Calculated properties

Task: estimate the BEEF-vdW result for rock-salt AgCl (Fm-3m).
Answer: volume of the unit cell 185.4 Å³ and number of atoms in the cell 8

Task: estimate the r2SCAN+U result for red-phase NaCoPO4 (#14).
Answer: cell volume (56 atoms) 632.8 Å³